Simulation summary

crystal  symmetry  theory  result
SrAl<sub>2</sub>TiO<sub>6</sub>  I-42m  MACE-MPA-0+D3(BJ) (machine-learned potential)  unit cell volume 199.7 Å³; number of atoms in the cell 20; volume per atom 9.983 Å³
WCr<sub>3</sub>Al<sub>2</sub>C<sub>2</sub>  P3m1  PET-OMat-S (machine-learned potential)  unit cell volume (8 atoms) 94.38 Å³
Hf<sub>3</sub>TiCN<sub>3</sub>  Pm-3m  r2SCAN meta-GGA  unit cell volume (Z = 1) 90.73 Å³
V<sub>10</sub>NiPt  P-1  GGA-PBEsol  unit cell volume 154.2 Å³; number of formula units Z 1
MgInGaSe<sub>4</sub>  I-4  r2SCAN+rVV10  unit cell volume (Z = 2) 369.5 Å³
BaB<sub>2</sub>PbO<sub>6</sub>  R-3  SevenNet-0 (machine-learned potential)  unit cell volume (hexagonal axes, Z = 3) 424.8 Å³; volume per atom 14.16 Å³
GeNbF<sub>6</sub>  Fm-3m  r2SCAN meta-GGA  unit cell volume (Z = 4) 596.9 Å³
SnSiO<sub>4</sub>  I4<sub>1</sub>md  GGA-PBEsol  unit cell volume (24 atoms) 240.9 Å³